Calculated properties

crystal	symmetry	theory	volume [Å³ per atom]
CGePb2	R3m	PET-OMat-S (machine-learned potential)	26.1